Computed values

| crystal | space group | system | theory | remark | result |
|---|---|---|---|---|---|
| Pd(SO4)2 | #12 | electron carriers | r²SCAN+SOC | The undoped crystal's own electrons and holes change the coefficient by 10 μV/K or more up to 10¹⁸ per cm³ at 900 K, and the second set's often at heavier doping and lower temperature too. Those values hang on the gap, and on giving electrons and holes the same relaxation time. r2SCAN usually makes a gap too narrow. HSE06 gives these bands a gap of 2.83 eV | thermoelectric power at 600 K and a carrier density of 1e+18 cm⁻³ -752 uV/K; thermoelectric power at 600 K and a carrier density of 1e+19 cm⁻³ -554 uV/K; thermoelectric power at 600 K and a carrier density of 1e+20 cm⁻³ -357 uV/K; thermoelectric power at 600 K and a carrier density of 1e+21 cm⁻³ -169 uV/K |
| Sr3Ag2Sc2O5S2 | #139 | electron carriers | r²SCAN+SOC | - | thermoelectric power at 600 K and a carrier density of 1e+18 cm⁻³ -510 uV/K; thermoelectric power at 600 K and a carrier density of 1e+19 cm⁻³ -314 uV/K; thermoelectric power at 600 K and a carrier density of 1e+20 cm⁻³ -136 uV/K |
| MgRuSn4 | #140 | mobile holes (h⁺) | r²SCAN+SOC | The undoped crystal's own electrons and holes change the coefficient by 10 μV/K or more up to 10²¹ per cm³ at 300 K, up to 10²¹ at 600 K and up to 10²¹ at 900 K, and the second set's often at heavier doping and lower temperature too. Those values, of which some even have their sign reversed, hang on the overlap, and on giving electrons and holes the same relaxation time. HSE06 gives these bands no gap | thermoelectric power at 600 K and a carrier density of 1e+18 cm⁻³ -2 uV/K; thermoelectric power at 600 K and a carrier density of 1e+19 cm⁻³ -1 uV/K; thermoelectric power at 600 K and a carrier density of 1e+20 cm⁻³ 1 uV/K; thermoelectric power at 600 K and a carrier density of 1e+21 cm⁻³ 15 uV/K |
| Na2SiO2(OH)2·4H2O | #2 | mobile holes (h⁺) | HSE06+SOC | The holes are so heavy that they may hop rather than move in bands, which the calculation assumes | thermoelectric power at 600 K and a carrier density of 1e+18 cm⁻³ 820 uV/K; thermoelectric power at 600 K and a carrier density of 1e+19 cm⁻³ 622 uV/K; thermoelectric power at 600 K and a carrier density of 1e+20 cm⁻³ 423 uV/K; thermoelectric power at 600 K and a carrier density of 1e+21 cm⁻³ 223 uV/K |
| Ca3AsBr3 | #221 | mobile holes (h⁺) | r²SCAN+SOC | - | thermoelectric power at 600 K and a carrier density of 1e+18 cm⁻³ 558 uV/K; thermoelectric power at 600 K and a carrier density of 1e+19 cm⁻³ 362 uV/K; thermoelectric power at 600 K and a carrier density of 1e+20 cm⁻³ 181 uV/K; thermoelectric power at 600 K and a carrier density of 1e+21 cm⁻³ 77 uV/K |
| aluminum vanadate | #82 | electron carriers | HSE06+SOC | - | thermoelectric power at 600 K and a carrier density of 1e+18 cm⁻³ -824 uV/K; thermoelectric power at 600 K and a carrier density of 1e+19 cm⁻³ -625 uV/K; thermoelectric power at 600 K and a carrier density of 1e+20 cm⁻³ -427 uV/K; thermoelectric power at 600 K and a carrier density of 1e+21 cm⁻³ -229 uV/K |
| LiCa4B3N6 | #229 | mobile holes (h⁺) | r²SCAN+SOC | - | thermoelectric power at 600 K and a carrier density of 1e+18 cm⁻³ 657 uV/K; thermoelectric power at 600 K and a carrier density of 1e+19 cm⁻³ 459 uV/K; thermoelectric power at 600 K and a carrier density of 1e+20 cm⁻³ 266 uV/K; thermoelectric power at 600 K and a carrier density of 1e+21 cm⁻³ 103 uV/K |
| Cu2CdGeTeS3 | #8 | electron carriers | HSE06+SOC | - | thermoelectric power at 600 K and a carrier density of 1e+18 cm⁻³ -358 uV/K; thermoelectric power at 600 K and a carrier density of 1e+19 cm⁻³ -179 uV/K; thermoelectric power at 600 K and a carrier density of 1e+20 cm⁻³ -87 uV/K |
| tin(II) phenylphosphonate | #9 | electron carriers | r²SCAN+SOC | - | thermoelectric power at 600 K and a carrier density of 1e+18 cm⁻³ -746 uV/K; thermoelectric power at 600 K and a carrier density of 1e+19 cm⁻³ -548 uV/K; thermoelectric power at 600 K and a carrier density of 1e+20 cm⁻³ -350 uV/K; thermoelectric power at 600 K and a carrier density of 1e+21 cm⁻³ -152 uV/K |
| osmium digermanide | #12 | mobile holes (h⁺) | r²SCAN+SOC | The undoped crystal's own electrons and holes change the coefficient by 10 μV/K or more up to 10²⁰ per cm³ at 300 K, up to 10²⁰ at 600 K and up to 10²¹ at 900 K, and the second set's often at heavier doping and lower temperature too. Those values hang on the overlap, and on giving electrons and holes the same relaxation time. HSE06 gives these bands a gap of 0.22 eV | thermoelectric power at 600 K and a carrier density of 1e+18 cm⁻³ 46 uV/K; thermoelectric power at 600 K and a carrier density of 1e+19 cm⁻³ 49 uV/K; thermoelectric power at 600 K and a carrier density of 1e+20 cm⁻³ 74 uV/K; thermoelectric power at 600 K and a carrier density of 1e+21 cm⁻³ 83 uV/K |
| SrCa2Te3 | Immm | electrons | r²SCAN+SOC | - | thermoelectric power at 600 K and a carrier density of 1e+18 cm⁻³ -575 uV/K; thermoelectric power at 600 K and a carrier density of 1e+19 cm⁻³ -378 uV/K; thermoelectric power at 600 K and a carrier density of 1e+20 cm⁻³ -189 uV/K; thermoelectric power at 600 K and a carrier density of 1e+21 cm⁻³ -59 uV/K |
| NaReO4 | I41/a | holes | r²SCAN+SOC | - | thermoelectric power at 600 K and a carrier density of 1e+18 cm⁻³ 831 uV/K; thermoelectric power at 600 K and a carrier density of 1e+19 cm⁻³ 633 uV/K; thermoelectric power at 600 K and a carrier density of 1e+20 cm⁻³ 436 uV/K; thermoelectric power at 600 K and a carrier density of 1e+21 cm⁻³ 248 uV/K |